DFT results

Within r²SCAN, copper germanide (Cu2Ge) (#129) is found to have a volume of the conventional unit cell of 81.40 Å³ and a number of atoms in the cell of 6.
TaMoN2 (P-6) was studied in MACE-MPA-0 (machine-learned potential), where its volume of the conventional unit cell (12 atoms) equals 131.2 Å³ and its volume per atom equals 10.94 Å³.
C11H12BrClN2O2 (#2) was studied in r2SCAN+rVV10, where its volume of the unit cell equals 610.2 Å³ and its number of atoms in the cell equals 58.
Within GGA-PBE, silver lithium sulfide (AgLiS) (#216) is found to have a unit cell volume of 217.7 Å³ and a number of formula units Z of 4.